Calculated properties

Q: What does MACE-MPA-0 (machine-learned potential) give for BiCoAg2 [No. 225]?
A: The conventional cell volume (16 atoms) is 311.9 Å³.

Q: What does DFT-PBEsol give for AlLaO3 [No. 187]?
A: The unit cell volume (5 atoms) is 82.03 Å³.

Task: estimate the DFT (LDA) result for PbAl2ZrO6 [I-42m].
Answer: unit cell volume (Z = 2) 199.6 Å³

Task: estimate the DFT-PBE result for Ga4Sb3P [P-43m].
Answer: unit cell volume 220.1 Å³ and number of formula units Z 1

Task: estimate the r2SCAN+D4 result for ZrPI [No. 59].
Answer: volume of the unit cell 181.1 Å³, number of atoms in the cell 6 and volume per atom 30.19 Å³

Q: What does PET-OMat-S (machine-learned potential) give for Hf4Pt7Ge6 [Im-3m]?
A: The conventional cell volume (Z = 2) is 579.7 Å³ and the volume per atom is 17.05 Å³.

Task: estimate the r2SCAN+U result for PtNi2CuO5 [No. 12].
Answer: volume of the conventional unit cell 1515 Å³ and number of atoms in the cell 144

Task: estimate the DFT-r2SCAN result for NbCo2Si [No. 62].
Answer: cell volume 200.5 Å³ and number of formula units Z 4

Q: What does SevenNet-0 (machine-learned potential) give for WMoGe2Si2 [Cm]?
A: The unit cell volume (12 atoms) is 174.6 Å³.

Q: What does MACE-MPA-0 (machine-learned potential) give for Ni4Zr3Ge4 [No. 71]?
A: The unit cell volume is 336.2 Å³ and the number of atoms in the cell is 22.

Task: estimate the r2SCAN+rVV10 result for KNaOsCl6 [P312].
Answer: volume of the unit cell 249.9 Å³, number of atoms in the cell 9 and volume per atom 27.77 Å³

Task: estimate the DFT-r2SCAN result for La3CaH11 [No. 160].
Answer: cell volume (hexagonal axes, Z = 3) 531.0 Å³

Task: estimate the DFT-PBEsol result for Mo2W3 [No. 69].
Answer: unit cell volume 310.5 Å³ and number of formula units Z 4

Q: What does DFT-r2SCAN give for NbBa2O4 [No. 139]?
A: The conventional cell volume (14 atoms) is 225.3 Å³ and the volume per atom is 16.09 Å³.

Task: estimate the PET-OMat-S (machine-learned potential) result for Cr2NiSe4 [No. 227].
Answer: cell volume V 1092 Å³ and number of formula units Z 8

Task: estimate the DFT-r2SCAN result for In5Mn2Hf4 [No. 55].
Answer: unit cell volume (Z = 2) 449.0 Å³ and volume per atom 20.41 Å³